Compound & Space group & Functional & Result \\
\hline
PtPuH6 & #166 & r2SCAN & bare intraband plasma frequency ħω_p 1.56 eV; ħω of the lowest plasmon 14.19 eV; opaque-surface solar absorptance α_sol 70 %; visible light transmittance of a 10 nm film 78 %; avg. Im ε_inter for λ from 800 to 2500 nm 15 \\
RhYCa2Sr & #123 & r2SCAN & bare intraband plasma frequency ħω_p 3.12 eV; ħω of the lowest plasmon 9.63 eV; quasi-static Q_LSPR (−ε_1/ε_2) at 633 nm 0.30; opaque-surface solar absorptance α_sol 42 %; visible light transmittance of a 10 nm film 40 %; width of the photon-energy range with hyperbolic dispersion 0.00 eV \\
SnAg6Mg & #123 & r2SCAN & bare intraband plasma frequency ħω_p 7.19 eV; lowest principal unscreened plasma frequency 7.04 eV; ħω of the lowest plasmon 8.49 eV; quasi-static Q_LSPR (−ε_1/ε_2) at 633 nm 1.5; opaque-surface solar absorptance α_sol 21 %; visible light transmittance of a 10 nm film 33 % \\
Gd2FeCo2 & Immm & r2SCAN & bare intraband plasma frequency ħω_p 3.60 eV; lowest principal unscreened plasma frequency 2.93 eV; ħω of the lowest plasmon 8.11 eV; quasi-static Q_LSPR (−ε_1/ε_2) at 633 nm 0.06; opaque-surface solar absorptance α_sol 43 %; visible light transmittance of a 10 nm film 26 % \\
Pt3RhFe2 & #65 & r2SCAN & bare intraband plasma frequency ħω_p 5.06 eV; lowest principal unscreened plasma frequency 4.23 eV; quasi-static Q_LSPR (−ε_1/ε_2) at 633 nm 0.17; opaque-surface solar absorptance α_sol 33 %; visible light transmittance of a 10 nm film 13 %; width of the photon-energy range with hyperbolic dispersion 0.00 eV \\
RuV12Si3 & #47 & r2SCAN & bare intraband plasma frequency ħω_p 2.21 eV; ħω of the lowest plasmon 21.38 eV; quasi-static Q_LSPR (−ε_1/ε_2) at 633 nm 0.21; opaque-surface solar absorptance α_sol 34 %; visible light transmittance of a 10 nm film 15 %; width of the photon-energy range with hyperbolic dispersion 0.00 eV \\
BiRuAsO & #129 & r2SCAN & bare intraband plasma frequency ħω_p 2.83 eV; lowest principal unscreened plasma frequency 1.44 eV; ħω of the lowest plasmon 10.21 eV; opaque-surface solar absorptance α_sol 57 %; visible light transmittance of a 10 nm film 25 %; width of the photon-energy range with hyperbolic dispersion 0.09 eV \\
Sc4SbSe2 & #63 & r2SCAN & bare intraband plasma frequency ħω_p 2.13 eV; lowest principal unscreened plasma frequency 1.79 eV; ħω of the lowest plasmon 16.88 eV; quasi-static Q_LSPR (−ε_1/ε_2) at 633 nm 0.03; opaque-surface solar absorptance α_sol 52 %; visible light transmittance of a 10 nm film 42 % \\